Calculated properties

We ran PBEsol on tetragonal PtS in P4_2/m (+0.75% biaxial strain parallel to (001)) and found that its lowest optical phonon at the zone centre (negative if imaginary) is 69.24 cm⁻¹.
We ran PET-OMAD-S (machine-learned potential) on rhombohedral Hf2Mo2V in R-3m ([11-20] axis strained uniaxially by +2.4%) and found that its lowest optical phonon at the zone centre (negative if imaginary) is 121.4 cm⁻¹.
When monoclinic Cd5S3SeTe2Zn in Cm (-2% biaxial strain parallel to (010)) is calculated with HSE06, the lowest optical phonon at the zone centre (negative if imaginary) is 34.44 cm⁻¹.
We ran PET-OMat-S (machine-learned potential) on tetragonal Au2RhZn4 in I4/mmm and found that its lowest optical phonon at the zone centre (negative if imaginary) is 45.84 cm⁻¹.
We ran PBEsol on rhombohedral AgCo3NbNi in R3m (+0.75% biaxial strain parallel to (0001)) and found that its lowest optical phonon at the zone centre (negative if imaginary) is 128.0 cm⁻¹.
When monoclinic O2Sc in C2/m ([100] axis strained uniaxially by +1.5%) is calculated with r²SCAN, the lowest optical phonon at the zone centre (negative if imaginary) is 199.9 cm⁻¹.
When chalcopyrite AgGaTe2 (+1.2% shear, axes [100] and [001]) is calculated with PBEsol, the lowest optical phonon at the zone centre (negative if imaginary) is 31.13 cm⁻¹.
When cubic NiSiTa in F-43m (+1% biaxial strain parallel to (001)) is calculated with MACE-MPA-0 (machine-learned potential), the lowest optical phonon at the zone centre (negative if imaginary) is 181.1 cm⁻¹.
We ran r²SCAN+D3(BJ) on monoclinic C4S6 in P2_1/c and found that its lowest optical phonon at the zone centre (negative if imaginary) is 52.12 cm⁻¹.
When kotulskite (PdTe) (ε_biax = +1% in the (0001) plane, all other strains zero) is calculated with r²SCAN, the lowest optical phonon at the zone centre (negative if imaginary) is 64.64 cm⁻¹.
When tetragonal Hf2Mo in P4/mmm is calculated with PBEsol, the lowest optical phonon at the zone centre (negative if imaginary) is 46.01 cm⁻¹.
When PtPbAsO6 in P312 is calculated with MACE-MPA-0 (machine-learned potential), the lowest optical phonon at the zone centre (negative if imaginary) is 65.65 cm⁻¹.